At the r2SCAN+rVV10 with HSE06 band edges level, interstitial Al in h-BN (space group P63/mmc) (in the growth that favours it most) (remark: further charges may be stable) shows a formation energy with Fermi level in mid gap of 5.60 eV.

According to DFT-r2SCAN, Ca3Pd2 (space group R-3) (at 600 K) (remark: metallic, and in good metals electrons carry most of the heat; by r2SCAN, their part is 36 W/(m K) at 300 K; the lattice part leaves out scattering by electrons, so may be too high) has a lattice thermal conductivity of 0.70 W/(m K), an isotopically pure lattice thermal conductivity of 0.70 W/(m K), a lattice thermal conductivity in 100 nm grains of 0.61 W/(m K), a lattice thermal diffusivity of 0.44 mm²/s, an isochoric heat capacity of 1.59 MJ/(m³ K) and a heat capacity weighted anharmonic linewidth percent of frequency of 5.9.

At the DFT-r2SCAN level, ordered YGa₁.₅Al₁.₅ (space group Pmmm) shows a colour CIELAB (L*) of 86, a colour CIELAB (a*) of -2, a colour CIELAB (b*) of -1 and a colour CIELAB (C*) of 2.

According to DFT-HSE06, Na₃Y₂MnS₆ (space group C2/m) has a calculated least direct gap of 0.84 eV.

According to DFT-r2SCAN, Ca₃MnN₃ (space group Cmcm) (remark: not the ground state) has a calculated band gap of 0.25 eV.

According to r2SCAN+rVV10, Cs₂SnTe₂Se (space group C2/m) has a field gradient Vzz (Sn) of -12.2 ×10²¹ V/m², a field gradient's asymmetry (Sn) of 0.74, a field gradient Vzz (Se) of -30.9 ×10²¹ V/m² and a field gradient's asymmetry (Se) of 0.30.

At the DFT-PBEsol level, orthorhombic antimony selenide (remark: the highest of several in any direction) shows a LO phonon at Γ of 216 cm⁻¹.

At the DFT-r2SCAN level, HfZrCuIn (space group P4mm) shows an interband ε2 (0.5 eV) of 76, an interband ε2 (0.75 eV) of 61, an interband ε2 (1 eV) of 40, an interband ε2 (1.25 eV) of 29, an interband ε2 (1.5 eV) of 27 and an interband ε2 (2 eV) of 14.